Simulation summary

Cd1 Se4 V2 (space group #12), using the MgV₂Se₄ cell parameters
functional: PBEsol+DMFT
electronic heat capacity coefficient γ: 23.331 mJ/(mol K²)

Cs2 O2 Pb1 (space group #2)
functional: r2SCAN+rVV10
isochoric heat capacity (50 K): 58.0 J/(mol K)
isochoric heat capacity (100 K): 83.5 J/(mol K)
isochoric heat capacity (200 K): 106.0 J/(mol K)
isochoric heat capacity (298 K): 115.0 J/(mol K)
isochoric heat capacity (600 K): 122.0 J/(mol K)
isochoric heat capacity (1000 K): 123.5 J/(mol K)

Ag1 Fe3 N1 (space group #221)
functional: r2SCAN
energy above hull: 117 meV/atom
cohesive energy: 4.29 eV/atom
states at Fermi level: 0.51 per eV per atom
unenhanced Sommerfeld coefficient: 5.95 mJ/(mol K²)
density: 8.23 g/cm³

K3Au5Tl (space group Imma)
functional: r2SCAN
energy above hull: 0.0 meV/atom
cohesive energy: 2.75 eV/atom
states at Fermi level: 0.27 per eV per atom
unenhanced Sommerfeld coefficient: 5.85 mJ/(mol K²)
density: 9.14 g/cm³
formation energy with spin-orbit coupling: -0.332 eV/atom

Ba5Al2Ge7 (space group C2/m)
functional: r2SCAN
energy above hull: 3 meV/atom
cohesive energy: 3.81 eV/atom
states at Fermi level: 0.32 per eV per atom
unenhanced Sommerfeld coefficient: 10.5 mJ/(mol K²)
density: 5.08 g/cm³

Ag1 Co2 Ru2 (space group #107)
functional: PBEsol+DMFT
electronic heat capacity coefficient γ: 26.190 mJ/(mol K²)

NbRuO4 (space group Cmmm), on the lattice of NbGeO4
functional: PBEsol+DMFT
electronic heat capacity coefficient γ: 27.930 mJ/(mol K²)

L12 VNi3 (space group Pm-3m)
functional: PBEsol+DMFT
electronic heat capacity coefficient γ: 47.08 mJ/(mol K²)

Au2 Ca1 Zn6 (space group #123)
functional: r2SCAN
energy above hull: 62 meV/atom
cohesive energy: 2.27 eV/atom
states at Fermi level: 0.29 per eV per atom
unenhanced Sommerfeld coefficient: 6.12 mJ/(mol K²)
density: 8.82 g/cm³
formation energy with spin-orbit coupling: -0.301 eV/atom

Sr2PdIn2Sn4 (space group I4/mmm)
functional: r2SCAN
energy above hull: 108 meV/atom
cohesive energy: 3.29 eV/atom
states at Fermi level: 0.40 per eV per atom
unenhanced Sommerfeld coefficient: 8.55 mJ/(mol K²)
density: 6.67 g/cm³
formation energy with spin-orbit coupling: -0.458 eV/atom

Hf1 Mo2 Se2 Te4 (space group #156)
functional: PBEsol+DMFT
electronic heat capacity coefficient γ: 4.248 mJ/(mol K²)

Ni9Ge4B2 (space group I-42m)
functional: r2SCAN
energy above hull: 11 meV/atom
cohesive energy: 4.93 eV/atom
states at Fermi level: 0.37 per eV per atom
unenhanced Sommerfeld coefficient: 13.2 mJ/(mol K²)
density: 8.56 g/cm³

F6 Na1 Rb2 Rh1 (space group #225)
functional: r2SCAN
isochoric heat capacity (50 K): 64 J/(mol K)
isochoric heat capacity (100 K): 131 J/(mol K)
isochoric heat capacity (200 K): 193 J/(mol K)
isochoric heat capacity (298 K): 218 J/(mol K)
isochoric heat capacity (600 K): 240 J/(mol K)
isochoric heat capacity (1000 K): 246 J/(mol K)

Ca1 In1 Ir1 (space group #189)
functional: r2SCAN
energy above hull: 64 meV/atom
cohesive energy: 4.37 eV/atom
states at Fermi level: 0.38 per eV per atom
unenhanced Sommerfeld coefficient: 2.70 mJ/(mol K²)
density: 8.92 g/cm³
formation energy with spin-orbit coupling: -0.479 eV/atom

Co5Pd (space group P-3m1), at 5 GPa
functional: PBEsol+DMFT
electronic heat capacity coefficient γ: 93.18 mJ/(mol K²)

Cs2LiYbI6 (space group Fm-3m)
functional: r2SCAN+rVV10
energy above hull: 1 meV/atom
cohesive energy: 2.99 eV/atom
states at Fermi level: 0.67 per eV per atom
unenhanced Sommerfeld coefficient: 15.7 mJ/(mol K²)
density: 4.87 g/cm³
formation energy with spin-orbit coupling: -1.575 eV/atom